First-principles data

r2SCAN+rVV10 predicts that cubic SrF$_{2}$ (111) with an orthorhombic K$_{2}$PtS$_{2}$ (011) overlayer has a work per unit area to separate the interface into two free surfaces of 0.41 J m-2, a shortest interatomic distance across the interface of 2.54 angstrom and a dipole potential step across the interface of -0.49 eV.

r2SCAN+rVV10 predicts that cubic YIr$_{2}$ (110) with a tetragonal Zr$_{5}$Te$_{4}$ (100) overlayer has a work per unit area to separate the interface into two free surfaces of 2.85 J m-2, a shortest interatomic distance across the interface of 2.62 angstrom and a V$_{CPD}$ of -1.09 eV.

r2SCAN+rVV10 predicts that the Cr (110)/Zr-terminated SrZrO$_{3}$ (010) (orthorhombic perovskite type) interface (remark: this method failed a lab check: a work of adhesion's change between two substrates) has a reversible work per unit area to separate the interface into two free surfaces of 1.70 J m-2, a W$_{ad}$ (capped at 2γ_metal) of 1.70 J m-2 and an angle of contact of 117 degrees.

r2SCAN+rVV10 predicts that tetragonal CdZnTe$_{2}$ (100) [zincblende (110)] with a tetragonal HfSiS (001) overlayer (remark: this method failed a lab check: work of separation) has a work per unit area to separate the interface into two free surfaces of 0.25 J m-2.

r2SCAN+rVV10 predicts that the Sb (0001)/LaScO$_{3}$ (100) (orthorhombic perovskite type) interface (remark: this method failed a lab check: a work of adhesion's change between two substrates) has a reversible work per unit area to separate the interface into two free surfaces of 0.41 J m-2 and a W$_{ad}$ (capped at 2γ_metal) of 0.41 J m-2.

In the lab, Ga on SiO2 shows a work of adhesion of 0.261 J/m² (303 K, liquid metal, in ultrahigh vacuum, sessile drop). r2SCAN+rVV10 predicts that Ga(010) on SiO2(100) (rutile structure) (remark: this method failed a lab check: a work of adhesion's change between two substrates) has a reversible work per unit area to separate the interface into two free surfaces of 0.22 J m-2, a W$_{ad}$ (capped at 2γ_metal) of 0.22 J m-2 and an angle of contact of 147 degrees.

r2SCAN+rVV10 gives the Zn (0001)/HfO$_{2}$ (101) (tetragonal zirconia structure) interface (remark: this method failed a lab check: a work of adhesion's change between two substrates) a reversible work per unit area to separate the interface into two free surfaces of 0.590 J m-2 and a W$_{ad}$ (capped at 2γ_metal) of 0.587 J m-2.

r2SCAN+rVV10 predicts that Fm-3m Ag(111) on Fm-3m Cs2ZrCl6(111) (remark: this method failed a lab check: work of separation) has a work per unit area to separate the interface into two free surfaces of 0.339 J m-2.

r2SCAN+rVV10 predicts that fcc Pd (111) with a fcc Pt (111) overlayer, lattice match 2 has a work per unit area to separate the interface into two free surfaces of 3.67 J m-2, a shortest interatomic distance across the interface of 2.55 angstrom and a V$_{CPD}$ of 0.552 eV.

r2SCAN+rVV10 predicts that Fm-3m Al(110) on I4/mcm Ir3Si(110) has a work per unit area to separate the interface into two free surfaces of 5.61 J m-2, a shortest interatomic distance across the interface of 2.34 angstrom and a V$_{CPD}$ of -1.18 eV.

r2SCAN+rVV10 predicts that Fm-3m CoSi2(111) on Fd-3m MgCu2(111) has a work per unit area to separate the interface into two free surfaces of 2.97 J m-2, a shortest interatomic distance across the interface of 2.23 angstrom and a V$_{CPD}$ of 0.73 eV.

r2SCAN+rVV10 predicts that trigonal La$_{2}$O$_{3}$ (01$\bar{1}$1) with an orthorhombic Bi$_{2}$O$_{2}$S (021) overlayer has a work per unit area to separate the interface into two free surfaces of 0.824 J m-2, a shortest interatomic distance across the interface of 2.27 angstrom and a dipole potential step across the interface of 0.860 eV.

r2SCAN+rVV10 gives tetragonal W$_{2}$B (001) with a body-centered tetragonal In (101) overlayer a work per unit area to separate the interface into two free surfaces of 2.80 J m-2, a shortest interatomic distance across the interface of 2.82 angstrom and a V$_{CPD}$ of -1.16 eV.

r2SCAN+rVV10 predicts that monoclinic Ba$_{2}$ZnO$_{3}$ (010) with a hexagonal Cr$_{2}$AlC (10$\bar{1}$0) overlayer (remark: this method failed a lab check: work of separation) has a work per unit area to separate the interface into two free surfaces of 1.30 J m-2.

r2SCAN+rVV10 predicts that orthorhombic Ag$_{2}$SeO$_{4}$ (011) with a tetragonal Mo$_{3}$B$_{2}$ (201) overlayer (remark: this method failed a lab check: work of separation) has a work per unit area to separate the interface into two free surfaces of 2.54 J m-2.

r2SCAN+rVV10 gives Fd-3m LuRh2(100) on Ibam Ba2ZnBi2(010) (remark: this method failed a lab check: work of separation) a work per unit area to separate the interface into two free surfaces of 1.98 J m-2.